Q: What does r2SCAN+rVV10 give for Ba4SrLa3Te8 in R-3m?
A: The unscreened Drude ħω_p is 3.15 eV, the energy of the lowest-lying plasmon is 1.23 eV, the width of the transparent region above the plasmon frequency is 0.00 eV, the solar absorptivity of the opaque material is 72 %, the visible light transmittance of a 10 nm film is 90 % and the hyperbolic bandwidth is 0.00 eV.

Q: What does r2SCAN give for Y6Pd5Zn in Cmmm?
A: The CIE 1976 lightness is 73, the CIE 1976 a* coordinate is 3, the CIELAB b* (+ yellow, − blue) is 17 and the metric chroma C*ab is 17.

Q: What does r2SCAN give for CuPt4S8 in R-3m?
A: The N(EF) is 0.18 per eV per atom.

Task: estimate the r2SCAN result for K3InF6 in Pn-3.
Answer: hull distance 19 meV per atom, E_coh 4.00 eV atom⁻¹ and density 3.19 g cm⁻³

Task: estimate the r2SCAN result for Sr2PdGa7 in P-4m2.
Answer: n(Pd 4d) per atom summed over filled states 9.3, occupied Pd 4d band center relative to the Fermi level -3.06 eV, n(Ga 4s) per atom summed over filled states 1.1, occupied Ga 4s band center relative to the Fermi level -6.58 eV, n(Ga 4p) per atom summed over filled states 2.3 and occupied Ga 4p band center relative to the Fermi level -3.19 eV

Task: estimate the r2SCAN result for Ba4LaRu3O12 in Cm.
Answer: volume per atom 15 Å³/atom

Q: What does r2SCAN+rVV10 give for amorphous hafnium lanthanum oxynitride (Hf0.54La0.46O1.018N0.501) (remark: a learned potential made the glass; this method failed its lab check; its conductivities tend to be low)?
A: The κAF at room temperature is 0.708 W/(m K) and the thermal diffusivity at room temperature is 0.331 mm²/s.

Q: What does r2SCAN+rVV10 shifted to the HSE06 gap give for C8H9NO6 in Pc?
A: The static refractive index n(0) is 1.67, the high-frequency dielectric constant is 2.80, the optical constant n at 589 nm is 1.71, the long-wavelength refractive-index anisotropy is 0.206, the double refraction for 589 nm light is 0.219 and the Abbe no. is 24.

Q: What does the study of a defect in HSE06 (with r2SCAN's lattice and size correction) give for the Ni interstitial in MgZnS2 in P-4m2?
A: The depth of the defect donor level from the conduction band edge (HSE06 hybrid functional) is 1.08 eV and the deepest defect level from the nearest band edge (HSE06) is 1.08 eV.

Task: estimate the r2SCAN result for a Sc8O7N(0001) slab in R-3m.
Answer: surface energy per unit area 1.1 J m-2

Q: What does r2SCAN give for Ca2NbWN5 in Cmc21?
A: The W–N nearest-neighbor distance is 1.80 Å, the Nb–N nearest-neighbor distance is 1.85 Å and the Ca–N nearest-neighbor distance is 2.41 Å.

Q: What does r2SCAN give for Mo6Fe11C5 in C2/m?
A: The modulus of rigidity is 93.8 GPa, the Young modulus is 245 GPa, the transverse contraction ratio is 0.31, the density is 8.44 g cm⁻³, the modulus of hydrostatic compression is 210 GPa and the universal anisotropy index A^U is 0.24.

Q: What does r2SCAN give for Ca3Y3AgS8 in R-3m?
A: The gravimetric heat capacity at constant volume (298 K) is 0.463 kJ/(kg K).

Task: estimate the r2SCAN+rVV10 result for C32H30N6O6V2 in P-1.
Answer: Vzz(V) -7.59 ×10²¹ V/m², V quadrupolar asymmetry parameter ηQ 0.91, absolute value of eQV_zz/h at the vanadium nucleus 9.55 MHz and highest ν_NQR(V) 1.86 MHz

Task: estimate the r2SCAN+rVV10 result for KBaHgBi in F-43m.
Answer: average Bader volume of K 21.3 Å³, average Bader volume of Ba 30.3 Å³, average Bader volume of Hg 39.0 Å³ and average Bader volume of Bi 53.8 Å³

Q: What does HSE06 with spin–orbit coupling give for p-type conduction in gallium tantalate in C2/m (remark: The holes are so heavy that they may hop rather than move in bands, which the calculation assumes)?
A: The (S²σ/τ)_max at room temperature is 11 ×10¹⁰ W/(m K² s), the (S²σ/τ)_max at T = 600 K is 12 ×10¹⁰ W/(m K² s) and the (S²σ/τ)_max at T = 900 K is 14 ×10¹⁰ W/(m K² s).

Task: estimate the r2SCAN+rVV10 result for indium arsenide (110) covered by aluminum arsenide (100).
Answer: separation work 1.02 J m-2, shortest nearest-neighbour distance across the interface 2.43 Å and interfacial dipole shift 0.87 eV

Task: estimate the r2SCAN+U+rVV10 result for InSnVF6 in P1.
Answer: effective mass of holes within the layers 3.5 mₑ, DOS effective mass m*_DOS (holes) 4.5 mₑ, valence-band effective DOS at room temperature 2.4e+20 per cm³, energy separation to the next valence band of the same spin 0.16 eV and absolute VBM↑–VBM↓ separation 0.37 eV

Q: What does HISS give for Ba2CaPd3O6 in Fmmm?
A: The calculated max. energy gap near EF is 3.698 eV and the calculated ε(lowest unoccupied) − ε(highest occupied) is 3.698 eV.

Task: estimate the r2SCAN result for Al2CS in I-42d.
Answer: effective mass of electrons 0.33 mₑ

Task: estimate the r2SCAN with spin–orbit coupling result for LaCeBeN3 in P21/m.
Answer: r2SCAN gap with SOC 1.00 eV

Task: estimate the r2SCAN result for NiPtSi2 in P4mm.
Answer: single-crystal elastic constant C11 214 GPa, single-crystal elastic constant C12 159 GPa, single-crystal elastic constant C13 140 GPa, single-crystal elastic constant C33 414 GPa, single-crystal elastic constant C44 106 GPa and single-crystal elastic constant C66 111 GPa

Q: What does HSE06 with spin–orbit coupling give for CB electrons in CdInSbS in R3m?
A: The (S²σ/τ)_max at room temperature is 1.0 ×10¹⁰ W/(m K² s), the (S²σ/τ)_max at T = 600 K is 3.5 ×10¹⁰ W/(m K² s) and the (S²σ/τ)_max at T = 900 K is 6.8 ×10¹⁰ W/(m K² s).

Task: estimate the r2SCAN with HSE06 band edges result for Mg on Hf's site in HfO2 in Pca21.
Answer: ZPL position for electron capture by a center of charge 0 4.78 eV, reorganisation energy λ for electron capture by a centre of charge 0 3.93 eV, average phonon energy ⟨ħω⟩ for electron trapping at a defect of charge 0 68 meV, Huang–Rhys factor (lower bound) for electron capture in the 0 charge state 58.2 and classical electron capture barrier ΔEb (initial charge 0) 0.05 eV

Task: estimate the r2SCAN result for CaTi2SnO6 in Amm2.
Answer: per-axis rms displacement of Ca atoms from equilibrium at 0 K 0.049 Å, per-axis rms displacement of Ti atoms from equilibrium at 0 K 0.039 Å, per-axis rms displacement of Sn atoms from equilibrium at 0 K 0.037 Å and per-axis rms displacement of O atoms from equilibrium at 0 K 0.059 Å

Task: estimate the r2SCAN+rVV10 result for Rb3Mg2PuBr9 in P-3m1.
Answer: magnetic moment 0.4 μ_B/atom

Q: What does r2SCAN+rVV10 give for C16H16N2O2Pd in P21/c?
A: The volume per atom is 9 Å³/atom.

Task: estimate the r2SCAN result for CsHg2TlTe4 in I222.
Answer: volume per atom 42 Å³/atom

Task: estimate the r2SCAN result for AgMoO3F in P21/m.
Answer: effective mass of holes in the a direction 1.2 mₑ, mh* (∥ b) 1.9 mₑ and out-of-plane hole effective mass (⊥ ab) 30 mₑ

Q: What does r2SCAN+U give for Cr2UTcO8 in Cmmm?
A: The average Bader volume of Cr is 7.7 Å³, the average Bader volume of U is 14.1 Å³, the average Bader volume of Tc is 10.4 Å³ and the average Bader volume of O is 11.8 Å³.

Q: What does HSE06 give for Mg2(O2)F5 in Cmmm?
A: The calculated bandgap energy is 2.2 eV.

Q: What does HSE06 give for MnCo2Tl3 in P4/mmm (remark: doubtful)?
A: The volume per atom is 21 Å³/atom.